DFT results

crystal  symmetry  system  method  remark  result
Li3PrAs2  P-3m1  -  DFT (r2SCAN)  -  average net Bader charge per Li atom 0.86 e; average net Bader charge per Pr atom 1.69 e; average net Bader charge per As atom -2.13 e
perovskite GaDyO3  -  -  hybrid DFT (HSE06)  4f levels left out  calculated energy band gap 5.8 eV
Mg2MnSe3  Imm2  at 300 K  r2SCAN+rVV10  -  lattice thermal conductivity along the a axis within a single 100 nm grain 7.3 W/(m·K); b-axis κph within one 100 nm crystallite 6.0 W/(m·K); c-axis lattice thermal conductivity of a single 100 nm grain 6.2 W/(m·K)
Nb3N2  R-3c, No. 167  -  DFT (r2SCAN)  -  worst-axis ρ0λ 13.9 ×10⁻¹⁶ Ω m²
K3LaAs2O8  P21, No. 4  -  DFT (r2SCAN)  signs depend on the cell's orientation  purely electronic Pockels coefficient r22 -0.02 pm/V; purely electronic Pockels coefficient r12 -0.03 pm/V; purely electronic Pockels coefficient r32 0.06 pm/V; purely electronic Pockels coefficient r52 0.07 pm/V; purely electronic Pockels coefficient r41 0.06 pm/V; purely electronic Pockels coefficient r43 0.06 pm/V
TiAg2CaF8  P2/m, No. 10  -  DFT (r2SCAN)  -  modulus of rigidity 12.2 GPa; Young's modulus 31.7 GPa; Poisson coefficient 0.30; density ρ 4.17 g/cc; bulk modulus 18.8 GPa; elastic anisotropy index Aᵁ 3.8
PuK5O6  C2/m, No. 12  -  DFT (r2SCAN)  -  magnetization M 0.1 Bohr magnetons per atom
C18H32MnN2O8P2  P-1  -  r2SCAN + spin-orbit coupling  -  spin magnetization 0.10 T
Sr2ScAlSe5  Cmc21  electrons  HSE06 + spin-orbit coupling  -  S (300 K, doping 1e+18 cm⁻³) -440 uV/K; S (300 K, doping 1e+19 cm⁻³) -248 uV/K; S (300 K, doping 1e+20 cm⁻³) -96 uV/K; S (300 K, doping 1e+21 cm⁻³) -17 uV/K
Al2Pd  Fm-3m, No. 225  -  DFT (r2SCAN)  -  reflectance dip wavelength 420 nm; reflectance at the dip 15 %
AlCoSm3S7  P63, No. 173  -  r2SCAN shifted to the HSE06 gap  4f levels left out  calculated offset of the absorption onset above the band gap 0.22 eV; direct-transition absorption coefficient α(589 nm) 0.44 per μm; ideal PCE at 0.5 μm absorber thickness (direct transitions only) 18.2 %
PdAgAuIn  I-4m2  -  DFT (r2SCAN)  -  N(EF) including spin-orbit coupling 0.35 per eV per atom